Calculations on EuGe2VO7 (C2) with HSE yield a calculated energy band gap of 0.96 eV.

With r2SCANh, we obtain for SrScInO4 (Cmc21) a calculated energy band gap of 4.69 eV.

With DFT-LDA, we obtain for ZrS2 (P63mc) a calculated energy band gap of 1.00 eV. Experimentally, ZrS2 (C6, P-3m1) has a band gap of 1.68 eV (indirect).

Calculations on Cr2AlSe4 (Fd-3m) with HSE yield a calculated energy band gap of 0.00 eV.

With M08-HX, we obtain for SrCaZnS3 (C2/c) a calculated energy band gap of 5.60 eV.

With r²SCAN, we obtain for Ti2LiN3 (C2/m) a calculated energy band gap of 0.00 eV.

With HSE, we obtain for hcp Al a calculated energy band gap of 0.00 eV. Experimentally, Al (Fm-3m) has a band gap of 0 eV (a metal, no gap).

With HSE, we obtain for wolframite-type MnMoO4 (P2/c) a calculated energy band gap of 2.25 eV.